We ran r2SCAN on AuRb (space group Fm-3m, no. 225) and found that its volume of the conventional unit cell (Z = 4) is 336.7 Å³ and its volume per atom is 42.09 Å³.

When Mg2SiGeAs4 (space group I-4) is calculated with r2SCAN, the unit cell volume is 384.3 Å³, the number of formula units Z is 2 and the volume per atom is 24.02 Å³.

When Te2MoSe9 (space group Cmmm) is calculated with PBE, the conventional cell volume is 917.5 Å³, the number of formula units Z is 2 and the volume per atom is 38.23 Å³.

We ran r2SCAN on Ga3Pd12Nb (space group P4/mmm, no. 123) and found that its unit cell volume is 237.3 Å³ and its number of formula units Z is 1.

When AlBa2SbS2 (space group Pnma, no. 62) is calculated with HSE06, the volume of the unit cell is 737.3 Å³ and the number of formula units Z is 4.

We ran r2SCAN on Be4H7Br (space group Pmn21, no. 31) and found that its volume of the unit cell (Z = 2) is 244.8 Å³.

We ran PBEsol on In3Pd2Cu (space group P4/mmm, no. 123) and found that its cell volume V (6 atoms) is 101.4 Å³.

We ran r2SCAN on Zr2N2O (space group C2/m) and found that its unit-cell volume (Z = 4) is 280.8 Å³.

We ran r2SCAN on In2O3 (space group C2/m, no. 12) and found that its cell volume V is 264.0 Å³ and its number of formula units Z is 4.

When Ga2AgCuSe4 (space group C2, no. 5) is calculated with PET-OMAD-S (machine-learned potential), the volume of the conventional unit cell is 365.9 Å³, the number of formula units Z is 2 and the volume per atom is 22.87 Å³.

We ran HSE06 on V7Ru (space group I4/mmm) and found that its volume of the conventional unit cell (16 atoms) is 207.0 Å³.

We ran PBE+D3(BJ) on W2SSe3 (space group P2/m, no. 10) and found that its unit-cell volume is 231.1 Å³ and its number of formula units Z is 2.

We ran PET-MAD-S 1.6 (machine-learned potential) on La2RhZnC (space group P4/mmm) and found that its unit cell volume (5 atoms) is 111.0 Å³ and its volume per atom is 22.19 Å³.

We ran r2SCAN on Ti2ScO4N (space group Cmcm, no. 63) and found that its cell volume V is 380.8 Å³ and its number of atoms in the cell is 32.

We ran SevenNet-0 (machine-learned potential) on diamond-structure Pb and found that its volume of the conventional unit cell is 356.3 Å³, its number of atoms in the cell is 8 and its volume per atom is 44.54 Å³.

We ran PBEsol on AgNaSe (space group Cmme, no. 67) and found that its unit cell volume is 320.4 Å³ and its number of atoms in the cell is 12.

When Ga2In3P5 (space group Imm2, no. 44) is calculated with PBEsol, the cell volume is 463.0 Å³ and the number of formula units Z is 2.

When L12 MnNi3 (space group Pm-3m, no. 221) is calculated with LDA, the cell volume is 41.29 Å³ and the number of atoms in the cell is 4.

When SrLaRh2Al4 (space group Amm2) is calculated with r2SCAN, the unit cell volume (Z = 2) is 338.7 Å³.

When Ga9Mo2Ti (space group Fmmm, no. 69) is calculated with PBEsol, the cell volume (Z = 4) is 712.2 Å³.

When Zn2AcPAs3N (space group Cm, no. 8) is calculated with PET-OMat-S (machine-learned potential), the conventional cell volume (16 atoms) is 345.7 Å³ and the volume per atom is 21.61 Å³.

When RhLaGe (space group P-6m2, no. 187) is calculated with r2SCAN, the volume of the conventional unit cell (3 atoms) is 67.40 Å³ and the volume per atom is 22.47 Å³.

When Pb2TlKCl6 (space group R3, no. 146) is calculated with PBEsol, the cell volume V (hexagonal axes, 30 atoms) is 978.8 Å³.

When MoSnSe4 (space group I-4, no. 82) is calculated with LDA, the cell volume (Z = 2) is 335.7 Å³.

When Chevrel phase Mo6HoS8 is calculated with r2SCAN, the volume of the unit cell (hexagonal axes, Z = 3) is 814.0 Å³.

When Ti3Nb2S2Se8 (space group P3m1, no. 156) is calculated with r2SCAN+rVV10, the conventional cell volume is 322.5 Å³, the number of formula units Z is 1 and the volume per atom is 21.50 Å³.

We ran PBEsol on SnCdCu2Se3Te (space group Aem2, no. 39) and found that its unit-cell volume is 810.0 Å³ and its number of formula units Z is 4.

We ran MACE-MPA-0 (machine-learned potential) on ScBSb2 (space group Cm, no. 8) and found that its unit-cell volume (Z = 6) is 522.9 Å³ and its volume per atom is 21.79 Å³.

When Mg2PN3 (space group Cmc21) is calculated with r2SCAN, the volume of the unit cell is 257.2 Å³, the number of atoms in the cell is 24 and the volume per atom is 10.72 Å³.

We ran PBE on siderite (FeCO3) (space group R-3c) (remark: not the ground state) and found that its cell volume V (hexagonal axes) is 297.0 Å³ and its number of formula units Z is 6.

We ran MACE-MPA-0 (machine-learned potential) on Pt3Ti3Si2Ge (space group P-6, no. 174) and found that its volume of the unit cell (Z = 1) is 137.0 Å³.

When NiHf2C (space group Cmcm, no. 63) is calculated with r2SCAN, the unit-cell volume is 230.1 Å³, the number of atoms in the cell is 16 and the volume per atom is 14.38 Å³.